Calculated properties

HLE16 predicts that ZrTi2Pt3Si3 (P3m1, No. 156) (remark: doubtful) has an ε∞ (isotropic average) of 20.97 and a long-wavelength index of refraction (isotropic average) of 4.579.